DFT results

## MgAuZn4 [F-43m]
r2SCAN results
distance to the convex hull: 49 meV per atom
atomization energy per atom: 2.00 eV per atom
total density of states (TDOS) at EF: 0.37 per eV per atom
band-structure Sommerfeld coefficient γ_band: 5.22 mJ/(mol K²)
density: 8.79 g/cm3
DFT+SOC formation energy: -0.165 eV per atom

## tetragonal PdFeSc2 [P4/mmm, #123]
r2SCAN results
distance to the convex hull: 100 meV per atom
atomization energy per atom: 4.64 eV per atom
total density of states (TDOS) at EF: 0.90 per eV per atom
band-structure Sommerfeld coefficient γ_band: 8.48 mJ/(mol K²)
density: 6.13 g/cm3

## Mg5InAl [C2/c]
r2SCAN results
distance to the convex hull: 94 meV per atom
atomization energy per atom: 2.05 eV per atom
total density of states (TDOS) at EF: 0.35 per eV per atom
band-structure Sommerfeld coefficient γ_band: 5.81 mJ/(mol K²)
density: 2.81 g/cm3

## PdCu2Al [P4/mmm]
PET-OMAD-S (machine-learned potential) results
softest optical mode frequency at q = 0 (negative if unstable): 140.4 cm-1
mean coefficient of linear thermal expansion at T = 300 K: 12.17 ppm/K
Grüneisen coefficient at a temperature of 300 K: 1.834
constant-pressure heat capacity at 300 K: 95.20 J/(mol K)
S_298.15: 127.28 J/(mol K)

## tetragonal AlCoV2 [I4/mmm, #139]
r2SCAN results
distance to the convex hull: 55 meV per atom
atomization energy per atom: 4.72 eV per atom
total density of states (TDOS) at EF: 0.63 per eV per atom
band-structure Sommerfeld coefficient γ_band: 5.96 mJ/(mol K²)
density: 6.18 g/cm3

## hexagonal NiSe [P6_3/mmc, #194]
PBEsol+DMFT results
Sommerfeld constant: 4.570 mJ/(mol K²)

## monoclinic V2PtSe7 [C2/m, #12]
r²SCAN+rVV10 results
distance to the convex hull: 79 meV per atom
atomization energy per atom: 4.06 eV per atom
total density of states (TDOS) at EF: 0.16 per eV per atom
band-structure Sommerfeld coefficient γ_band: 3.7 mJ/(mol K²)
density: 6.81 g/cm3
DFT+SOC formation energy: -0.566 eV per atom

## hexagonal GaInIr [P-62m, #189]
r2SCAN results
distance to the convex hull: 79 meV per atom
atomization energy per atom: 4.45 eV per atom
total density of states (TDOS) at EF: 0.36 per eV per atom
band-structure Sommerfeld coefficient γ_band: 2.55 mJ/(mol K²)
density: 12.11 g/cm3
DFT+SOC formation energy: -0.310 eV per atom

## tetragonal NiRh4Sr2P3 [P-4m2, #115]
PBEsol+DMFT results
Sommerfeld constant: 26.40 mJ/(mol K²)

## FePdAs [P21/m]
r2SCAN results
distance to the convex hull: 51 meV per atom
atomization energy per atom: 4.07 eV per atom
total density of states (TDOS) at EF: 0.45 per eV per atom
band-structure Sommerfeld coefficient γ_band: 3.15 mJ/(mol K²)
density: 8.97 g/cm3

## trigonal Bi2Sr2Te5 [P-3m1, #164]
r²SCAN+rVV10 results
S_vib at 50 K: 87.3 J/(mol K)
S_vib at 100 K: 202.5 J/(mol K)
S_vib at 200 K: 346.5 J/(mol K)
S_vib at 298 K: 433.8 J/(mol K)
S_vib at 600 K: 588.6 J/(mol K)
S_vib at 1000 K: 702.9 J/(mol K)

## triclinic NbLiCs2S4 [P-1, #2]
r²SCAN+rVV10 results
S_vib at 50 K: 58.4 J/(mol K)
S_vib at 100 K: 129.6 J/(mol K)
S_vib at 200 K: 230.4 J/(mol K)
S_vib at 298 K: 300.0 J/(mol K)
S_vib at 600 K: 432.0 J/(mol K)
S_vib at 1000 K: 532.0 J/(mol K)

## CsLuS2 [P63/mmc]
r²SCAN+rVV10 results
CV at 50 K: 36.0 J/(mol K)
CV at 100 K: 65.6 J/(mol K)
CV at 200 K: 88.0 J/(mol K)
CV at 298 K: 94.0 J/(mol K)
CV at 600 K: 98.4 J/(mol K)
CV at 1000 K: 99.2 J/(mol K)

## orthorhombic AlNi2Er2 [Immm, #71]
PBEsol+DMFT results
Sommerfeld constant: 7.365 mJ/(mol K²)

## La18.2Hf8.5Zr5.9Sc4.5O62.9 glass
r²SCAN+rVV10 results
remark: a learned potential made the glass
S_vib(300 K): 2.74 k_B per atom
zero-point energy per atom: 58.5 meV per atom

## RuPt3 [Pmmm]
r2SCAN results
softest optical mode frequency at q = 0 (negative if unstable): 89.98 cm-1
mean coefficient of linear thermal expansion at T = 300 K: 8.397 ppm/K
Grüneisen coefficient at a temperature of 300 K: 2.621
constant-pressure heat capacity at 300 K: 101.56 J/(mol K)
S_298.15: 152.16 J/(mol K)

## Mg3Ag4Ge [I4/mmm]
r2SCAN results
distance to the convex hull: 101 meV per atom
atomization energy per atom: 2.66 eV per atom
total density of states (TDOS) at EF: 0.22 per eV per atom
band-structure Sommerfeld coefficient γ_band: 4.24 mJ/(mol K²)
density: 6.74 g/cm3

## Ta5VPt2 [P-4m2]
r2SCAN results
distance to the convex hull: 8 meV per atom
atomization energy per atom: 7.43 eV per atom
total density of states (TDOS) at EF: 0.82 per eV per atom
band-structure Sommerfeld coefficient γ_band: 15.36 mJ/(mol K²)
density: 16.7 g/cm3
DFT+SOC formation energy: -0.473 eV per atom

## Cs2NaInCl6 [Fm-3m]
r²SCAN+rVV10 results
CV at 50 K: 116 J/(mol K)
CV at 100 K: 185 J/(mol K)
CV at 200 K: 228 J/(mol K)
CV at 298 K: 239 J/(mol K)
CV at 600 K: 247 J/(mol K)
CV at 1000 K: 248 J/(mol K)

## tetragonal AuNiNb2 [P4/mmm, #123]
r2SCAN results
distance to the convex hull: 89 meV per atom
atomization energy per atom: 5.36 eV per atom
total density of states (TDOS) at EF: 0.66 per eV per atom
band-structure Sommerfeld coefficient γ_band: 6.24 mJ/(mol K²)
density: 11.67 g/cm3
DFT+SOC formation energy: -0.159 eV per atom

## orthorhombic Nb2Ca2O7 [Pna2_1, #33]
a learned potential, harmonic, at constant volume, without any electrons' part, on a structure that the potential relaxed and DFT didn't results
lattice specific heat Cv at 298 K (harmonic phonons, ML potential): 212 J/(mol K)
observed: Nb2Ca2O7 (phase not stated): heat capacity = 218.1 J/(mol K) (298.15 K)

## orthorhombic AlY3 [Pmmn, #59]
r2SCAN results
distance to the convex hull: 70 meV per atom
atomization energy per atom: 4.17 eV per atom
total density of states (TDOS) at EF: 0.92 per eV per atom
band-structure Sommerfeld coefficient γ_band: 8.72 mJ/(mol K²)
density: 4.43 g/cm3

## tetragonal CoW [P4/mmm, #123]
r2SCAN results
softest optical mode frequency at q = 0 (negative if unstable): 174.3 cm-1
mean coefficient of linear thermal expansion at T = 300 K: 6.585 ppm/K
linear thermal expansivity normal to the c-axis at 300 K: 6.617 ppm/K
linear thermal expansion coefficient parallel to the c axis at 300 K: 6.521 ppm/K
Grüneisen coefficient at a temperature of 300 K: 1.969
constant-pressure heat capacity at 300 K: 47.92 J/(mol K)

## MAX-phase V2GeC
r²SCAN+DMFT at 600 K with a fixed double counting, paramagnetic results
energy gap from paramagnetic DMFT: 0.0 eV
DFT+DMFT mass enhancement factor: 1.20
DMFT Sommerfeld coefficient per mole of formula units: 7.3 mJ/(mol K²)
maximum DMFT instantaneous local moment √⟨m_z²⟩: 1.77 μB
maximum persistent local magnetic moment along one axis in the paramagnetic state (DMFT): 0.10 μB
observed: band gap = 0 eV (MAX phase, a metal, no gap), Sommerfeld coefficient = 19 mJ/(mol K²) (MAX phase, low-temperature heat capacity)